First-principles data

Task: estimate the HSE06 hybrid DFT result for Ba3SbBO3 in P6_3/mmc, hexagonal.
Answer: total spin moment per formula unit 0.00 μB

Task: estimate the HSE06 hybrid DFT result for Mg2YRu2 in I4/mmm (remark: other calculations of this phase find no net moment).
Answer: total spin moment per formula unit 2.38 μB

Q: What does vdW-DF3-opt2 give for Ge2SbTe2 in R3m, rhombohedral?
A: The total spin moment per formula unit is 0.00 μB.

Q: What does r2SCAN meta-GGA give for NaLiMn2Cl6 in P2_12_12, orthorhombic?
A: The total spin moment per formula unit is 0.00 μB.

Task: estimate the DFT (PBE) result for defect chalcopyrite zinc gallium selenide.
Answer: total spin moment per formula unit 0.00 μB

Task: estimate the r²SCAN+rVV10 result for RbScO2 in P6_3/mmc, hexagonal.
Answer: total spin moment per formula unit 0.00 μB

Q: What does r2SCAN meta-GGA give for La2FeIr4Sn3 in P-4m2, tetragonal (remark: another spin order may be lower)?
A: The total spin moment per formula unit is 3.02 μB.

Task: estimate the r2SCAN meta-GGA result for BaCaRh2H6 in P4/mmm.
Answer: total spin moment per formula unit 0.00 μB

Q: What does rev-vdW-DF2 give for NbCl3 in P-62m?
A: The total spin moment per formula unit is 0.00 μB.

Q: What does r2SCAN meta-GGA give for Ca2MnNbO6 in P4/mmm, tetragonal (remark: another spin order may be lower)?
A: The total spin moment per formula unit is 3.84 μB.

Q: What does TASK give for PuB6 in P4/mmm?
A: The total spin moment per formula unit is 0.00 μB.

Q: What does r2SCAN meta-GGA give for InCl in Cm?
A: The total spin moment per formula unit is 0.00 μB.

Task: estimate the r2SCAN meta-GGA result for plutonium monoantimonide (PuSb) in Fm-3m, cubic (remark: other calculations of this phase find no net moment).
Answer: total spin moment per formula unit 5.01 μB

Q: What does r2SCAN meta-GGA give for Pd3AuBi8 in R-3?
A: The total spin moment per formula unit is 0.00 μB.

Q: What does r²SCAN+rVV10 give for MoPoTe2 in Pmm2, orthorhombic?
A: The total spin moment per formula unit is 0.00 μB.

Task: estimate the rev-vdW-DF2 result for WI5Br in C2/m, monoclinic.
Answer: total spin moment per formula unit 0.00 μB